Calculated properties

With DFT (PBE), we obtain for TiNiCuAl (space group P4mm, #99) (remark: doubtful; another spin order may be lower) a total spin moment per formula unit of 0.55 μB. Calculations on W8N (space group Fmm2, #42) with r2SCAN meta-GGA yield a total spin moment per formula unit of 0.00 μB.